* Y₄GaAsS₂ (P2/m, #10): r²SCAN elastic modulus c11 132 GPa, elastic modulus c12 43.1 GPa, elastic modulus c13 50.2 GPa, elastic modulus c22 140 GPa, elastic modulus c23 55.4 GPa, elastic modulus c33 130 GPa
* ScZr₂Mn₉ (C2, #5): r²SCAN elastic modulus c46 2.5 GPa
* Y₂AlSi (Amm2, #38): r²SCAN elastic modulus c44 52.5 GPa, elastic modulus c55 47.5 GPa, elastic modulus c66 85.3 GPa
* MgMn₂O₄ (Imma, #74): r2SCAN+U elastic modulus c44 79.0 GPa, elastic modulus c55 87.3 GPa, elastic modulus c66 40.1 GPa
* Ti₂PdPtCu₂Ga₂ (P4̄m2, #115): r²SCAN elastic modulus c11 255 GPa, elastic modulus c12 84.5 GPa, elastic modulus c13 170 GPa, elastic modulus c33 171 GPa, elastic modulus c44 85.1 GPa, elastic modulus c66 0.6 GPa
* NpZr₃N₆ (R3̄, #148): r²SCAN elastic modulus c15 22.3 GPa
* C₇H₁₇Br₂MnNO₄ (P2₁, #4): r2SCAN+rVV10 elastic modulus c11 22.5 GPa, elastic modulus c12 10.4 GPa, elastic modulus c13 11.7 GPa, elastic modulus c22 28.7 GPa, elastic modulus c23 8.5 GPa, elastic modulus c33 20.7 GPa
* Pd₄GaAl₃ (R3̄m, #166): r²SCAN elastic modulus c11 262 GPa, elastic modulus c12 133 GPa, elastic modulus c13 114 GPa, elastic modulus c33 280 GPa, elastic modulus c44 44.6 GPa, elastic modulus c14 -27.6 GPa
* Pb(AsF6)F (P-1): r2SCAN+rVV10 elastic modulus c24 -10.3 GPa, elastic modulus c25 1.2 GPa, elastic modulus c26 3.6 GPa, elastic modulus c34 -2.2 GPa, elastic modulus c35 -7.1 GPa, elastic modulus c36 1.6 GPa
* La₄PtAg (F4̄3m, #216): r²SCAN elastic modulus c11 61.0 GPa, elastic modulus c12 39.8 GPa, elastic modulus c44 14.9 GPa
* MgPd₂PtO₆ (Cmmm, #65): r²SCAN elastic modulus c11 333 GPa, elastic modulus c12 144 GPa, elastic modulus c13 128 GPa, elastic modulus c22 345 GPa, elastic modulus c23 129 GPa, elastic modulus c33 290 GPa
* Ba₂Si₃O₈ (P2₁, #4): r²SCAN elastic modulus c44 36.6 GPa, elastic modulus c55 36.9 GPa, elastic modulus c66 37.2 GPa, elastic modulus c15 5.2 GPa, elastic modulus c25 3.3 GPa, elastic modulus c35 -5.6 GPa
* Y₃Ru₂Al₉ (Immm, #71): r²SCAN elastic modulus c44 69.3 GPa, elastic modulus c55 88.0 GPa, elastic modulus c66 83.6 GPa
* CaFe2(SeO3)4 (P1): r2SCAN+U elastic modulus c44 35.2 GPa, elastic modulus c55 27.1 GPa, elastic modulus c66 34.5 GPa, elastic modulus c14 5.1 GPa, elastic modulus c15 1.4 GPa, elastic modulus c16 -6.1 GPa
* Y₃Ni₂Rh₂Si₄ (Immm, #71): r²SCAN elastic modulus c11 191 GPa, elastic modulus c12 100 GPa, elastic modulus c13 89.8 GPa, elastic modulus c22 242 GPa, elastic modulus c23 99.8 GPa, elastic modulus c33 244 GPa
* NiRh2Cu6 (P-1): r²SCAN elastic modulus c24 20.3 GPa, elastic modulus c25 11.4 GPa, elastic modulus c26 1.1 GPa, elastic modulus c34 -16.8 GPa, elastic modulus c35 -27.4 GPa, elastic modulus c36 -25.2 GPa
* Li8N2Te (I41md): r²SCAN elastic modulus c11 107 GPa, elastic modulus c12 24.0 GPa, elastic modulus c13 21.8 GPa, elastic modulus c33 102 GPa, elastic modulus c44 37.0 GPa, elastic modulus c66 41.5 GPa
* GaHCl2 (C2/c): r2SCAN+rVV10 elastic modulus c11 18.5 GPa, elastic modulus c12 5.0 GPa, elastic modulus c13 7.3 GPa, elastic modulus c22 21.4 GPa, elastic modulus c23 4.6 GPa, elastic modulus c33 14.5 GPa
* Nb₂W₂Mo₃ (C2/m, #12): r²SCAN elastic modulus c11 429 GPa, elastic modulus c12 159 GPa, elastic modulus c13 175 GPa, elastic modulus c22 453 GPa, elastic modulus c23 159 GPa, elastic modulus c33 436 GPa
* CaLaMgAg (P4mm, #99): r²SCAN elastic modulus c11 51.9 GPa, elastic modulus c12 30.0 GPa, elastic modulus c13 28.9 GPa, elastic modulus c33 46.8 GPa, elastic modulus c44 24.5 GPa, elastic modulus c66 30.1 GPa
* ScCu₅Al₂ (P4/mmm, #123): r²SCAN elastic modulus c11 234 GPa, elastic modulus c12 37.9 GPa, elastic modulus c13 109 GPa, elastic modulus c33 163 GPa, elastic modulus c44 92.3 GPa, elastic modulus c66 26.2 GPa
* SbAsTeSe2 (R3m): r2SCAN+rVV10 elastic modulus c11 99.7 GPa, elastic modulus c12 24.7 GPa, elastic modulus c13 19.9 GPa, elastic modulus c33 37.1 GPa, elastic modulus c44 19.1 GPa, elastic modulus c14 -9.8 GPa
* RhIr₂Ga₃ (P4/mmm, #123): r²SCAN elastic modulus c11 333 GPa, elastic modulus c12 185 GPa, elastic modulus c13 184 GPa, elastic modulus c33 330 GPa, elastic modulus c44 76.1 GPa, elastic modulus c66 77.1 GPa
* Sc2Cu3Zn (P63/mmc): r²SCAN elastic modulus c11 181 GPa, elastic modulus c12 72.4 GPa, elastic modulus c13 72.1 GPa, elastic modulus c33 198 GPa, elastic modulus c44 38.7 GPa
* CuGaSnSe₄ (I4̄, #82): r2SCAN+rVV10 and r2SCAN elastic modulus c11 61.6 GPa, elastic modulus c12 31.8 GPa, elastic modulus c13 33.1 GPa, elastic modulus c33 64.4 GPa, elastic modulus c44 32.2 GPa, elastic modulus c66 35.6 GPa
* Sr₂Ir₂Zn₃Ga (Cm, #8): r²SCAN elastic modulus c44 38.0 GPa, elastic modulus c55 23.0 GPa, elastic modulus c66 20.7 GPa, elastic modulus c15 -4.2 GPa, elastic modulus c25 2.1 GPa, elastic modulus c35 3.4 GPa
* NdOBr (P4/nmm, #129): r²SCAN elastic modulus c11 134 GPa, elastic modulus c12 36.1 GPa, elastic modulus c13 20.8 GPa, elastic modulus c33 13.2 GPa, elastic modulus c44 21.5 GPa, elastic modulus c66 50.3 GPa
* Ti₆Ni₅Ga (P1̄, #2): r²SCAN elastic modulus c24 1.0 GPa, elastic modulus c25 -5.3 GPa, elastic modulus c26 -2.0 GPa, elastic modulus c34 1.8 GPa, elastic modulus c35 -0.3 GPa, elastic modulus c36 -7.0 GPa
* Na₆Zn(SO₄)₄·2H₂O (P1̄, #2): r²SCAN elastic modulus c24 -4.4 GPa, elastic modulus c25 4.5 GPa, elastic modulus c26 2.0 GPa, elastic modulus c34 3.3 GPa, elastic modulus c35 -3.2 GPa, elastic modulus c36 3.6 GPa
* CaIn₅Ga (P4/mmm, #123): r²SCAN elastic modulus c11 61.1 GPa, elastic modulus c12 28.4 GPa, elastic modulus c13 38.5 GPa, elastic modulus c33 57.3 GPa, elastic modulus c44 11.5 GPa, elastic modulus c66 12.5 GPa
* InZr₄N₂S (P6̄m2, #187): r²SCAN elastic modulus c11 252 GPa, elastic modulus c12 107 GPa, elastic modulus c13 104 GPa, elastic modulus c33 272 GPa, elastic modulus c44 104 GPa
* Sr₂MnAs₂ (Cmc2₁, #36): r2SCAN+rVV10 and HSE06 elastic modulus c44 25.6 GPa, elastic modulus c55 36.8 GPa, elastic modulus c66 34.6 GPa